According to r²SCAN, RbBiTi₂O₆ (space group C2/c) has an occupation n_4p per Rb atom of 6.0, an occupied Rb 4p band center relative to the valence band maximum of -8.49 eV, an occupation n_6s per Bi atom of 1.6, an occupied Bi 6s band center relative to the valence band maximum of -7.52 eV, an occupation n_6p per Bi atom of 1.3 and an occupied Bi 6p band center relative to the valence band maximum of -3.04 eV. At the r2SCAN+rVV10 level, a neutral magnesium vacancy defect in ordered Mg₀.₅Zn₀.₅Se (space group R3m) (in the magnesium-rich limit) shows a change in net magnetic moment of 0.0 Bohr magnetons. At the r²SCAN level, ordered TaGe₀.₂₅Si₁.₇₅ (space group P6₂22) shows a bulk modulus B_0 of 192 GPa. According to r2SCAN+rVV10, the (112) facet of tetragonal GeS₂ (space group I4̄2d) has a surface energy σ of 0.6 J m-2. At the r²SCAN level, the (101) surface of Cu2S (space group P43212) (remark: may be polar) shows a surface energy σ of 0.5 J m-2. At the r2SCAN+rVV10 level, Am2OCl8 (space group Immm) shows a net spin moment of 0.0 μ_B/atom. At the r2SCAN+rVV10 with HSE06 band edges level, a bilayer with YOBr on top of SnS shows a CBO (YOBr relative to SnS) of 0.754 eV. At the r²SCAN level, ordered MgSe₀.₈S₀.₂ (space group Immm) shows a √⟨u²⟩ per Cartesian component for Mg at 0 K of 0.062 Å, a √⟨u²⟩ per Cartesian component for Se at 0 K of 0.042 Å and a √⟨u²⟩ per Cartesian component for S at 0 K of 0.053 Å.